Calculated properties

r2SCAN run on Ca3SiO in Imma, #74 finished: E_hull = 0.0 meV per atom, energy of cohesion = 4.39 eV atom⁻¹, ρ_calc = 2.63 g cm⁻³
r2SCAN+rVV10 run on K6H2I3Br in C2/m, #12 finished: E_hull = 48 meV per atom, energy of cohesion = 2.57 eV atom⁻¹, ρ_calc = 2.75 g cm⁻³, E_form (SOC) = -1.223 eV atom⁻¹
r2SCAN run on AgRuF6 in F-43m, #216 finished: E_hull = 69 meV per atom, energy of cohesion = 3.58 eV atom⁻¹, ρ_calc = 4.44 g cm⁻³
r2SCAN+rVV10 run on LiTlBaBr4 in P21/m, #11 finished: E_hull = 53 meV per atom, energy of cohesion = 3.54 eV atom⁻¹, ρ_calc = 4.96 g cm⁻³, E_form (SOC) = -1.783 eV atom⁻¹
r2SCAN run on Cs2Na(NH2)3 in P42/m, #84 finished: E_hull = 0.0 meV per atom, energy of cohesion = 2.98 eV atom⁻¹, ρ_calc = 2.84 g cm⁻³
r2SCAN run on Cs3Li2PbF9 in P-3m1, #164 finished: E_hull = 45 meV per atom, energy of cohesion = 3.84 eV atom⁻¹, ρ_calc = 4.87 g cm⁻³, E_form (SOC) = -2.757 eV atom⁻¹
r2SCAN+rVV10 run on C30H22 in P-1 finished: E_hull = 156 meV per atom, energy of cohesion = 5.42 eV atom⁻¹, ρ_calc = 1.32 g cm⁻³
r2SCAN run on ZnReF6 in R-3, #148 finished: E_hull = 0.0 meV per atom, energy of cohesion = 4.21 eV atom⁻¹, ρ_calc = 5.85 g cm⁻³, E_form (SOC) = -2.418 eV atom⁻¹
r2SCAN+rVV10 run on ErPSe4 in P-1, #2 (remark: 4f levels left out) finished: E_hull = 0.0 meV per atom, ρ_calc = 5.36 g cm⁻³
r2SCAN run on Ca2CmNbO6 in Pc, #7 finished: E_hull = 1 meV per atom, energy of cohesion = 6.45 eV atom⁻¹, ρ_calc = 6.43 g cm⁻³, total moment μ_tot = 0.00 μB per formula unit, E_form (SOC) = -3.300 eV atom⁻¹
r2SCAN+rVV10 run on Sr2RhN in P4/mmm finished: E_hull = 37 meV per atom, energy of cohesion = 4.19 eV atom⁻¹, ρ_calc = 4.53 g cm⁻³
r2SCAN+rVV10 run on Fr2KDyCl6 in Fm-3m, #225 (remark: 4f levels left out) finished: E_hull = 0.0 meV per atom, ρ_calc = 4.18 g cm⁻³, E_form (SOC) = -2.525 eV atom⁻¹
r2SCAN run on α-Sn2P2O7 finished: E_hull = 16 meV per atom, energy of cohesion = 5.06 eV atom⁻¹, ρ_calc = 4.02 g cm⁻³, E_form (SOC) = -2.039 eV atom⁻¹; vs experimental value: Sn2P2O7 (amorphous): density 4.009 g/cm³ (288.6 K)
r2SCAN run on SrCdAsH in P63mc, #186 finished: E_hull = 0.0 meV per atom, energy of cohesion = 2.79 eV atom⁻¹, ρ_calc = 5.16 g cm⁻³
r2SCAN+rVV10 run on Fr2Pb3I8 in C2/m, #12 finished: E_hull = 59 meV per atom, ρ_calc = 5.09 g cm⁻³, E_form (SOC) = -0.946 eV atom⁻¹
r2SCAN+rVV10 run on CsTlBr2 in R-3m, #166 finished: E_hull = 48 meV per atom, energy of cohesion = 2.98 eV atom⁻¹, ρ_calc = 5.02 g cm⁻³, E_form (SOC) = -1.415 eV atom⁻¹
r2SCAN+rVV10 run on Pb3Bi2Po2S4 in R-3m, #166 finished: E_hull = 2 meV per atom, energy of cohesion = 3.36 eV atom⁻¹, ρ_calc = 8.18 g cm⁻³, E_form (SOC) = -0.369 eV atom⁻¹
r2SCAN+rVV10 run on K2PrErSe4 in P2/m, #10 (remark: 4f levels left out) finished: E_hull = 10 meV per atom, ρ_calc = 4.95 g cm⁻³
r2SCAN run on CaYbH2Cl2 in P4mm, #99 finished: E_hull = 4 meV per atom, energy of cohesion = 3.62 eV atom⁻¹, ρ_calc = 4.82 g cm⁻³, E_form (SOC) = -1.706 eV atom⁻¹
r2SCAN+rVV10 run on RbNbOI4 in C2, #5 finished: E_hull = 11 meV per atom, energy of cohesion = 3.67 eV atom⁻¹, ρ_calc = 4.90 g cm⁻³, E_form (SOC) = -1.334 eV atom⁻¹
r2SCAN+rVV10 run on BaAuNpTe3 in Cmcm, #63 finished: E_hull = 0.0 meV per atom, energy of cohesion = 4.40 eV atom⁻¹, ρ_calc = 8.13 g cm⁻³
r2SCAN+U+rVV10 run on Mn(OH)Br in C2/m, #12 finished: E_hull = 0.0 meV per atom, ρ_calc = 4.07 g cm⁻³
r2SCAN+rVV10 run on Ca11InSb9 in Iba2 finished: E_hull = 0.0 meV per atom, energy of cohesion = 3.66 eV atom⁻¹, ρ_calc = 4.43 g cm⁻³, E_form (SOC) = -1.172 eV atom⁻¹; vs experimental value: density 4.38 g/cm³ (orthorhombic, calculated from X-ray cell)
r2SCAN+rVV10 run on ordered Cd0.5Zn0.5Te in Cm, #8 finished: E_hull = 8 meV per atom, energy of cohesion = 2.52 eV atom⁻¹, ρ_calc = 5.76 g cm⁻³, E_form (SOC) = -0.509 eV atom⁻¹